Simulation summary

formula & symmetry & system & functional & remark & result \\
\hline
Ge3SiS8 & P-42m & bands: hse06, direction: fastest, kelvin: 300, field: 100, length: 50, deformation: 0.5 & ensemble Monte Carlo (on r2SCAN's valleys corrected by HSE06, with an input set by hand) & with an input chosen by hand & electron peak velocity v$_{peak}$ 1.28 10⁷ cm/s; electric field to reach 90% of the maximum electron drift velocity 81 kV/cm; electron velocity roll-off from the peak field E$_{p}$ to 2E_p 8 %; electron drift velocity v$_{d}$ at E = 100 kV/cm 1.24 10⁷ cm/s; average energy per electron in an electric field of 100 kV/cm 0.133 eV; mean electron velocity over the first 50 nm of travel (E = 100 kV/cm) 1.25 10⁷ cm/s \\
Ag$_{2}$CdSiTe$_{2}$Se$_{2}$ & C2 & bands: hse06, direction: fastest, kelvin: 300, field: 20, length: 50, alpha: 5, height: 0.17 & ensemble Monte Carlo (on r2SCAN's valleys corrected by HSE06, with an input set by hand) & with an input chosen by hand & electron peak velocity v$_{peak}$ 0.85 10⁷ cm/s; electric field to reach 90% of the maximum electron drift velocity 13 kV/cm; electron velocity roll-off from the peak field E$_{p}$ to 2E_p 13 %; electron drift velocity v$_{d}$ at E = 20 kV/cm 0.848 10⁷ cm/s; average energy per electron in an electric field of 20 kV/cm 0.124 eV; mean electron velocity over the first 50 nm of travel (E = 20 kV/cm) 0.92 10⁷ cm/s \\
Be$_{4}$Si$_{3}$S$_{10}$ & C222 & bands: hse06, direction: fastest, kelvin: 300, field: 20, length: 50 & ensemble Monte Carlo (on r2SCAN's valleys corrected by HSE06) & - & electron peak velocity v$_{peak}$ 1.14 10⁷ cm/s; electric field to reach 90% of the maximum electron drift velocity 85 kV/cm; electron velocity roll-off from the peak field E$_{p}$ to 2E_p 10 %; electron drift velocity v$_{d}$ at E = 20 kV/cm 0.56 10⁷ cm/s; average energy per electron in an electric field of 20 kV/cm 0.059 eV; mean electron velocity over the first 50 nm of travel (E = 20 kV/cm) 0.48 10⁷ cm/s \\
Ga$_{2}$TeSe$_{2}$ & I4$_{1}$md & bands: hse06, direction: fastest, kelvin: 300, field: 100, length: 50, mass: 0.25 & ensemble Monte Carlo (on r2SCAN's valleys corrected by HSE06, with an input set by hand) & with an input chosen by hand & electron peak velocity v$_{peak}$ 0.66 10⁷ cm/s; electric field to reach 90% of the maximum electron drift velocity 44 kV/cm; electron velocity roll-off from the peak field E$_{p}$ to 2E_p 13 %; electron drift velocity v$_{d}$ at E = 100 kV/cm 0.63 10⁷ cm/s; average energy per electron in an electric field of 100 kV/cm 0.145 eV; mean electron velocity over the first 50 nm of travel (E = 100 kV/cm) 0.72 10⁷ cm/s \\